Within DFT (r2SCAN), ScInS2 (R-3m) is found to have a cell volume (hexagonal axes, 12 atoms) of 271.9 Å³.
Ti6WMoC4 (R3m) was studied in DFT (r2SCAN), where its cell volume (hexagonal axes) equals 462.6 Å³ and its number of atoms in the cell equals 36.
GaPSe2S2 (P222) was studied in HSE06+D3, where its cell volume equals 306.6 Å³, its number of formula units Z equals 2 and its volume per atom equals 25.55 Å³.
Within HSE06+D3(BJ), Ga2IBr (C2/m) is found to have a cell volume of 535.2 Å³, a number of atoms in the cell of 16 and a volume per atom of 33.45 Å³.
Na2PaS3 (C2/m) was studied in DFT (r2SCAN), where its cell volume (Z = 4) equals 568.6 Å³ and its volume per atom equals 23.69 Å³.
Within MACE-MPA-0 (machine-learned potential), MgCoB (P4/nmm) is found to have a cell volume (Z = 2) of 69.02 Å³ and a volume per atom of 11.50 Å³.
Within DFT (r2SCAN), TiAlNb2O8 (C222) is found to have a cell volume of 284.1 Å³ and a number of atoms in the cell of 24.
Within r2SCAN+rVV10, shannonite dilead oxycarbonate is found to have a cell volume of 423.9 Å³ and a number of formula units Z of 4.
Nb6SeS (Pm-3) was studied in DFT (PBEsol), where its cell volume equals 128.3 Å³ and its number of formula units Z equals 1.
CdZn4Te5 (R3m) was studied in bond-order (force field), where its cell volume (hexagonal axes) equals 857.4 Å³ and its number of atoms in the cell equals 30.
VW (Cmmm) was studied in CHGNet 0.3.0 (machine-learned potential), where its cell volume equals 59.66 Å³, its number of formula units Z equals 2 and its volume per atom equals 14.92 Å³.
MgBeH4 (Ama2) was studied in DFT (r2SCAN), where its cell volume (24 atoms) equals 238.8 Å³.